DFT results

MoSi7Se8S8 (space group P1) / r²SCAN+rVV10 (remark: the magnetic order is undecided) / net magnetisation per formula unit 2.00 μ_B
Ho₂O₁₂S₃ (space group Pbcn) / r²SCAN+rVV10 (remark: 4f moments left out) / magnetic moment 0.00 μB per formula unit
NaNi2AlO6 (space group P2/m) / r²SCAN+U+rVV10 / magnetic moment 0.00 μB per formula unit
Cu₂O₄Pb (space group I4₁/a) / r²SCAN+U / net magnetisation per formula unit 0.00 μ_B
CGd₃Sb (space group Pm-3m) / DFT (PBE) (remark: another spin order may be lower) / total magnetic moment 21.43 μB/formula unit
MgCuVO4 (space group Cmcm) / PBE+U / net magnetic moment 0.00 μB per formula unit
Co₃Lu₅ (space group P4/ncc) / DFT (r2SCAN) / total magnetic moment 0.00 μB per formula unit
MnN (space group P4/mmm) / DFT (r2SCAN) / net magnetic moment 0.35 μB/formula unit
CoCu2 (space group I4/mmm) / revPBE (remark: another spin order may be lower) / total magnetic moment 1.64 μB per formula unit
AsLaTe (space group Pnma) / DFT (r2SCAN) / net moment 0.00 μB/formula unit
AlB2-type B₂Y / DFT (r2SCAN) / magnetic moment per formula unit 0.00 μB
Cs₂NiSn₂Te₉Tl₂ (space group Fmmm) / r²SCAN+rVV10 / magnetic moment 0.00 μB/formula unit
Al₃Ba₃N₅ (space group P-1) / r²SCAN+rVV10 / net moment per formula unit 0.00 μB
BiB3O6 (space group Pca21) / hybrid DFT (HSE06) / magnetic moment 0.00 μB/formula unit
La₆Rh₅ (space group P-31m) / DFT (r2SCAN) / magnetic moment 0.00 μB/formula unit
Fe₂GaNi (space group F-43m) / DFT (r2SCAN) / magnetic moment 5.29 μB/formula unit
Ba5Bi3 (space group P63/mcm) / DFT (r2SCAN) / total spin moment per formula unit 1.00 μB
Fe₂Ir₃Zn (space group P4/mmm) / PBEsol+SOC / net moment 3.56 μB/formula unit
CuMnTe₇V₂ (space group C2) / vdW-DF-C09 (remark: another spin order may be lower) / total spin moment 4.42 μB/formula unit
AsAuS (space group Pca2₁) / r²SCAN+rVV10 / total magnetic moment 0.00 μB/formula unit
N₂SiTi₄ (space group Cmcm) / DFT (r2SCAN) / magnetic moment per formula unit 0.00 μB
CdGa₂PdPt₂ (space group Cmmm) / DFT (r2SCAN) / total spin moment 0.00 μB/formula unit
BiK₃O₄ (space group P-1) / DFT (r2SCAN) / total magnetic moment 0.00 μB per formula unit
Hg3TeS2 (space group Cc) / r²SCAN+rVV10 / magnetic moment 0.00 μB/formula unit
CuZnTeI (space group R3m) / hybrid DFT (HSE06) / magnetic moment per formula unit 0.00 μB
NNb₂ (space group I4₁/amd) / DFT (r2SCAN) / net magnetic moment 0.00 μB per formula unit
Ag₂P₃ (space group C2/m) / DFT (r2SCAN) / total magnetic moment 0.00 μB/formula unit
hexagonal Co₂Ge (space group P6₃/mmc) / DFT (r2SCAN) / net magnetisation per formula unit 0.00 μ_B
Mn₃O₇Sr (space group Pmmn) / PBE+U / total spin moment 0.00 μB per formula unit
HfZn (space group Pm-3m) / DFT (r2SCAN) / net magnetisation per formula unit 0.00 μ_B
HfNb₂O₈Ti (space group Cmm2) / DFT (PBE) (remark: another spin order may be lower) / net magnetisation per formula unit 1.78 μ_B
GeIn₂La₆ (space group P-62m) / DFT (r2SCAN) / magnetic moment per formula unit 4.17 μB